Calculated properties

Formula  Space group  System  Method  Remark  Result
NaAg2BiI6  R3, rhombohedral  -  r²SCAN+rVV10  -  energy of formation -0.57 eV per atom
VTe  P4/nmm, tetragonal  -  r²SCAN+rVV10  -  electron mass (in the ab plane) 2.5 m_e; electron mass (along c) 8.6 m_e
VPt4Ge3  I4/mmm, tetragonal  lattice fixed to that of VRu4Ge3  PBEsol+DMFT  -  largest lasting moment of a d shell in the paramagnet 1.979 μB; largest instantaneous moment of a d shell 2.483 μB
CsK2PdF5  P4/mbm, tetragonal  -  r²SCAN  without LO-TO splitting  top optical phonon 541 cm⁻¹
Rb2NbI2Cl4  Fmmm  -  r²SCAN+rVV10 shifted to the HSE06 gap  -  refractive index at long wavelengths 1.94; electronic permittivity 3.78; refractive index at 589 nm 2.03; birefringence at long wavelengths 0.157; birefringence at 589 nm 0.203; onset of direct absorption at 1 per μm 1.86 eV
K3Ag2O4  Cmcm, orthorhombic  -  r²SCAN shifted to the HSE06 gap  -  calculated onset above band gap 0.06 eV; onset of direct absorption at 10 per μm 2.10 eV; efficiency of an ideal solar cell 0.5 μm thick by direct absorption 14.8 %
ordered Mg0.75Cd0.25O  Cmmm, orthorhombic  -  r²SCAN  -  mean electronic relative permittivity 3.541; long-wavelength refractive index (mean over directions) 1.882
Sr2ZnP2  Ibam  Zn on Sr's site  r²SCAN+rVV10 with HSE06 band edges  further charges may be stable  transition level above valence band (0/-2) 0.89 eV; transition level below conduction band (0/-2) 0.51 eV
(TiO2)0.82(BaO)0.18 glass  -  -  r²SCAN+rVV10  a learned potential made the glass  density 4.25 g/cm³
Ba2ZnZrSe5  Cmc21  -  HSE06  -  calculated band gap 1.33 eV
NiPd4In5  P4/mmm, tetragonal  -  r²SCAN  -  mean ε2 of the transitions between bands from 800 to 2500 nm 3.5; mean absorption of a small sphere in water from 700 to 1350 nm 6.8 μm² per μm³; mean absorption of a small sphere in water from 400 to 700 nm 24.9 μm² per μm³
Be2Ge2AsP3  C2, monoclinic  at T = 600 K  r²SCAN  -  frequency below which heat is carried (50%) 73 cm-1; frequency below which heat is carried (90%) 126 cm-1
(HfO2)0.6(ZrO2)0.4 glass  -  -  r²SCAN+rVV10  a learned potential made the glass  density 7.93 g/cm³
Li2ZnGeO4  Pc  -  r²SCAN  -  energy above hull 0.0 meV/atom; cohesive energy 4.53 eV/atom; density 4.16 g/cm³
HfCu8Au3  R3m, rhombohedral  -  r²SCAN  -  plasma frequency 2.93 eV; rms Fermi velocity 3.73 ×10⁵ m/s; resistivity times mean free path 23.8 ×10⁻¹⁶ Ω m²; lowest plasma frequency 2.80 eV; highest plasma frequency 3.18 eV; resistivity times mean free path along best axis 20.9 ×10⁻¹⁶ Ω m²
Cs3Tl3CaCl8  R-3m, rhombohedral  -  r²SCAN+rVV10  -  energy above hull 62 meV/atom; cohesive energy 3.42 eV/atom; density 3.93 g/cm³; formation energy with spin-orbit coupling -1.909 eV/atom